Crystal	Space group	Method	Result
monoclinic HI (hydrogen iodide)	C2/c, no. 15	r²SCAN+rVV10	unit cell volume (Z = 16) 889.3 Å³; volume per atom 27.79 Å³
trigonal Ba3Bi2ScO9	P-3m1, no. 164	r2SCAN	unit cell volume 230.9 Å³; number of formula units Z 1
orthorhombic NbO(AsO4)	Pnma, no. 62	r2SCAN	unit cell volume 443.0 Å³; number of formula units Z 4
TiPtSi4	Amm2	r2SCAN	unit cell volume (Z = 2) 170.7 Å³